First-principles data

Task: estimate the r2SCAN+U result for Li2Fe3O5 [Cmcm].
Answer: current spin polarization P (maximized over direction) 0.00 %, max. AM spin splitting 0.00 eV and average altermagnetic spin splitting 0.000 eV